Computed values

* intermetallic Fe2PtPd (space group I4/mmm): PBE volume of the conventional unit cell 112.5 Å³, number of atoms in the cell 8, volume per atom 14.06 Å³
* PbSnSSe (space group Pmm2): r2SCAN unit-cell volume (Z = 1) 111.2 Å³
* intermetallic Sc2ZrCo3 (space group P4/mmm): LDA (remark: doubtful) unit-cell volume (6 atoms) 86.38 Å³
* Sc3SnB (space group Pm-3m): PBEsol unit cell volume (Z = 1) 97.45 Å³
* anti-bixbyite Be3P2: HSE06 cell volume (80 atoms) 1051 Å³, volume per atom 13.14 Å³
* Sr2Te5Cl2 (space group Cmcm): rev-vdW-DF2 conventional cell volume 1104 Å³, number of formula units Z 4, volume per atom 30.68 Å³
* intermetallic TaPt (space group Pmma): r2SCAN cell volume V 64.92 Å³, number of formula units Z 2
* niobium cobalt boride NbCo2B2 (space group I4/mmm): WC unit-cell volume (10 atoms) 95.02 Å³
* CaTi2Rh3 (space group P4/mmm): r2SCAN unit cell volume (Z = 1) 99.30 Å³, volume per atom 16.55 Å³
* rubidium cadmium vanadium bromide RbCdVBr6 (space group C2): r2SCAN+U+rVV10 unit-cell volume 610.0 Å³, number of formula units Z 2
* platinum tin sulfide PtSnS (space group Pmn2_1): PBE cell volume 123.5 Å³, number of atoms in the cell 6
* Cs2SnI6 (space group Fm-3m): PBEsol unit cell volume 1540 Å³, number of atoms in the cell 36, volume per atom 42.79 Å³